First-principles data

Task: estimate the r²SCAN result for hexagonal Sc5ZnIn3 (space group P63/mcm).
Answer: quadrupole coupling size (In) 173 MHz and highest NQR line (In) 28.2 MHz

Task: estimate the r2SCAN+U result for HoCu3Mn4O12 (space group Im-3) (remark: 4f moments left out).
Answer: log moment slope with log volume 0.74 and hydrostatic bulk modulus 222 GPa

Task: estimate the r²SCAN result for rhombohedral ScNbC2 (space group R-3m).
Answer: energy of formation -0.75 eV/atom

Task: estimate the HSE06 result for NbNi3Al4 (space group Pm).
Answer: lowest optical phonon at the zone centre (negative if imaginary) 67.05 cm⁻¹

Task: estimate the r2SCAN+U+rVV10 result for triclinic CsRbFeBr4 (space group P-1).
Answer: field gradient Vzz (Cs) 2.51 ×10²¹ V/m², field gradient's asymmetry (Cs) 0.63, quadrupole coupling size (Cs) 0.208 MHz, highest NQR line (Cs) 0.043 MHz, field gradient Vzz (Rb) -2.68 ×10²¹ V/m² and field gradient's asymmetry (Rb) 0.95

Q: What does r2SCAN with HSE06 band edges give for the point defect Ni_V in orthorhombic Ba2VN3 (space group Cmce) (under the most favorable growth conditions for the defect)?
A: The formation energy with Fermi level at valence band top (charge 0) is 2.16 eV, the formation energy with Fermi level at valence band top (charge -1) is 4.03 eV and the formation energy with Fermi level at valence band top (charge -2) is 5.54 eV.

Task: estimate the SG4 result for orthorhombic B4N2PAs (space group Pmm2) (remark: doubtful: it includes the strain energy of another functional's geometry).
Answer: energy of formation -0.03 eV/atom

Task: estimate the r2SCAN+rVV10 result for rhombohedral Cs2K2ZnSb2 (space group R-3m).
Answer: hole mass (in the ab plane) 2.0 m_e and hole mass (along c) 1.2 m_e